Calculated properties

AgMnF₆ [No. 2]
functional: G0W0 from HSE06
least direct gap within one spin by G0W0 from HSE06: 4.25 eV
splitting of the conduction edge between the spins by G0W0 from HSE06: 2.30 eV
band gap by G0W0 from HSE06: 4.18 eV
splitting of the valence edge between the spins by G0W0 from HSE06: 0.22 eV